ordered InSe0.5S0.5, isolated sheet, bilayer, parallel stacking, S over Se; rev-vdW-DF2; bilayer binding energy 0.152 J/m²